crystal  symmetry  theory  result
CsLiWO4  Cc, monoclinic  r²SCAN  cell volume (28 atoms) 575.1 Å³
Hg5S3Te2  I-4m2  PBEsol+D3(BJ)  unit-cell volume 572.0 Å³; number of formula units Z 2
Pt2Si3  P63/mmc, hexagonal  PET-OMat-S (machine-learned potential)  volume of the conventional unit cell (10 atoms) 163.0 Å³; volume per atom 16.30 Å³
Hf3WO8  P-4m2  GGA-PBEsol  unit-cell volume (12 atoms) 127.0 Å³; volume per atom 10.58 Å³
Sr3Ti2VN6  Pmmn, orthorhombic  GGA-PBEsol  unit cell volume 333.6 Å³; number of atoms in the cell 24; volume per atom 13.90 Å³
Na-ordered P2-NaCo2O4  Pmmn  r2SCAN+U  unit cell volume (Z = 4) 301.3 Å³
Sc2Zn2O5  P-3m1, trigonal  SevenNet-l3i5 (machine-learned potential)  cell volume V 106.5 Å³; number of formula units Z 1; volume per atom 11.84 Å³
InYGa  P-62m  BEEF-vdW  unit cell volume 211.9 Å³; number of atoms in the cell 9; volume per atom 23.55 Å³
PdH  P63mc, hexagonal  r²SCAN  unit cell volume 35.80 Å³; number of atoms in the cell 4; volume per atom 8.950 Å³
RhSi  P21/c, monoclinic  rev-vdW-DF2  volume of the conventional unit cell 106.7 Å³; number of formula units Z 4
Zr2C  P-3m1, trigonal  PET-MAD-S 1.6 (machine-learned potential)  volume of the conventional unit cell (Z = 1) 53.62 Å³
YAuIn3  I4mm, tetragonal  r²SCAN  unit cell volume 243.3 Å³; number of atoms in the cell 10